| compound | space group | theory | remark | result |
|---|---|---|---|---|
| PbGa2O4 | Ama2 | r²SCAN | signs depend on the cell's orientation | linear electro-optic coefficient r51 -2.95 pm/V; linear electro-optic coefficient r33 -1.42 pm/V; linear electro-optic coefficient r42 0.83 pm/V; linear electro-optic coefficient r13 -0.50 pm/V; linear electro-optic coefficient r23 0.14 pm/V |
| KLaSiSe4 | P21 | r2SCAN and r2SCAN+rVV10 | signs depend on the cell's orientation | linear electro-optic coefficient r63 -0.11 pm/V; linear electro-optic coefficient r41 0.05 pm/V |